## S4 W1 Zr1 in I-4
MACE-MPA-0 (machine-learned potential) results
unit cell volume (Z = 2): 319.7 Å³

## K6 O1 Te2 in P-3m1
r²SCAN results
volume of the conventional unit cell (Z = 1): 294.4 Å³

## Co1 Fe2 Ge1 in F-43m
r²SCAN results
volume of the conventional unit cell: 184.0 Å³
number of atoms in the cell: 16
volume per atom: 11.50 Å³

## CsIS2O in Cm
r2SCAN+D3(BJ)-ATM results
volume of the unit cell: 292.1 Å³
number of atoms in the cell: 10